Computed values

## sodium trichloride (NaCl3) in R-3m, rhombohedral
r2SCAN+rVV10 results
unit cell volume (hexagonal axes, Z = 3): 332.2 Å³

## ReMoS4 in Pm, monoclinic
DFT-LDA results
unit-cell volume: 99.59 Å³
number of formula units Z: 1
volume per atom: 16.60 Å³

## Al2Si2O7 in P21/c, monoclinic
rigid-ion Morse (force field) results
unit cell volume: 223.9 Å³
number of atoms in the cell: 22

## Heusler SnMnNi2
GGA-PBEsol results
unit cell volume (Z = 4): 211.7 Å³
volume per atom: 13.23 Å³